Simulation summary

- monoclinic RuPSe (P2_1/c, #14): DFT-PBEsol lowest optical phonon at the zone centre (negative if imaginary) 133.3 cm⁻¹, mean lattice thermal conductivity at 300 K 31.11 W/(m K), mean lattice thermal conductivity at 300 K with a single isotope of each element 33.79 W/(m K)
- fcc Pt (100)/cubic CoSi2 (110) interface, fit 3: r²SCAN+rVV10 work of separation 4.91 J/m², shortest distance across 2.26 Å, contact potential 0.828 eV
- orthorhombic CoRu3 (Pmmn, #59): DFT-r2SCAN bulk modulus 292 GPa
- monoclinic Al4SiO8 (C2/m, #12), T/K = 600: DFT-r2SCAN median speed (heat carriers along the worst direction) 3.7 km/s, median lifetime (heat carriers along the worst direction) 4.3 ps
- orthorhombic ErRu2GeC (Cmcm, #63): DFT-PBEsol density 9.916 g/cm³, mean distance to the nearest neighbour 2.136 Å, lattice constant a 3.817 Å, lattice constant b 11.03 Å, lattice constant c 7.225 Å, mean distance from the Er site to its 4 nearest neighbours 2.674 Å
- rhombohedral Sr2O(CN2) (R-3m, #166), N on the O site: r²SCAN with HSE06 band edges unpaired electrons (charge +3) 2, unpaired electrons (charge +1) 0.00, unpaired electrons (charge 0) 1, unpaired electrons (charge -1) 0.00
- orthorhombic Ga2SiO4 (Pna2_1, #33), (210) surface: DFT-r2SCAN surface energy 0.6 J/m2
- MnAuZn (P-62m): DFT-r2SCAN interband ε2 (3 eV) 8.3, interband ε2 (5 eV) 6.3
- crystalline MoC on top of amorphous HfO2, interfacial oxygen 2 nm⁻²: r²SCAN with HSE06 band edges (remark: a learned potential made the glass; doubtful) hole barrier 3.822 eV
- cubic Ba2YNbO6 (Pn-3, #201): DFT-r2SCAN electron density of states mass 5.4 m_e, effective density of conduction states at 300 K 3.1e+20 per cm³, distance to the next conduction band 0.00 eV, hole mass 2.2 m_e, hole density of states mass 7.0 m_e, effective density of valence states at 300 K 4.7e+20 per cm³
- monoclinic La6IrS5 (C2/m, #12): r²SCAN+rVV10 energy of formation -2.2 eV/atom
- ZrO2-Ta2O5-Al2O3 glass (molar ratio 72.6:17.2:10.2): r²SCAN with HSE06's shift (remark: a learned potential made the glass) calculated Tauc gap 4.883 eV, refractive index at 633 nm 2.113
- Os3Y on amorphous SiO2: r²SCAN with HSE06 band edges (remark: a learned potential made the glass; doubtful) hole barrier 5.83 eV
- wurtzite AlN, diffusion of interstitial K, q = +1: RPA+ on HSE06's orbitals (remark: r2SCAN's barrier changed by +0.34 eV from the smaller supercell to the larger, so it may not be converged in the cell's size; r2SCAN's value in the smaller cell, where this and the later corrections are taken, differs from the larger cell's by 0.35 eV; this method missed its lab check) migration barrier (within the (0 0 1) plane) 1.03 eV
- orthorhombic In2O3 (Pbcn, #60), In-site vacancy: r²SCAN with HSE06 band edges (remark: further charges may be stable) unpaired electrons (charge +3) 0.00, unpaired electrons (charge +2) 1, unpaired electrons (charge +1) 0.00, unpaired electrons (charge -1) 0.00, unpaired electrons (charge -3) 0.00
- Al2(SeO3)3·6H2O (P-62c): r²SCAN+rVV10 hole mass (in the ab plane) 41 m_e, hole mass (along c) 5.3 m_e
- TaVMn2Ir2Al2 (P-4m2): DFT-r2SCAN bulk modulus 252 GPa
- PdSe (P42/m): DFT-r2SCAN width of the hyperbolic range of photon energy 0.00 eV, chroma C* 2, lightness L* 74, redness a* 2, yellowness b* 0.0, share of sunlight that a flat surface absorbs 51 %
- orthorhombic Rb4Mg3H10 (Cmce, #64), Mg self-interstitial: DD-RSH-CAM (remark: further charges may be stable) transition level above valence band (+2/+1) 4.00 eV, transition level below conduction band (+2/+1) 2.06 eV, transition level above valence band (+1/0) 4.02 eV, transition level below conduction band (+1/0) 2.04 eV
- orthorhombic Cu2GeSiTe4 (Fmm2, #42): r²SCAN+rVV10 elastic constant (C11) 65.3 GPa, elastic constant (C12) 33.7 GPa, elastic constant (C13) 27.6 GPa, elastic constant (C22) 114 GPa, elastic constant (C23) 47.7 GPa, elastic constant (C33) 46.0 GPa
- monoclinic SnVF4 (C2/c, #15): DFT-HSE06 calculated least direct gap 2.14 eV, calculated band gap with spin-orbit coupling 2.03 eV
- cubic Ba2LuTaO6 (Fm-3m, #225): DFT-r2SCAN bulk modulus 157 GPa
- La3Ni7Si4 (C2/m): DFT-r2SCAN electrons per atom (filled shells, Si 3p) 3.1, band centre from the Fermi level (filled shells, Si 3p) -3.50 eV
- BiScTeO6 (P-31c): DFT-r2SCAN electron Frohlich coupling 2.14, electron polaron binding 125 meV, electron polaron mass 0.83 m_e, hole Frohlich coupling 2.28, hole polaron binding 133 meV, hole polaron mass 0.98 m_e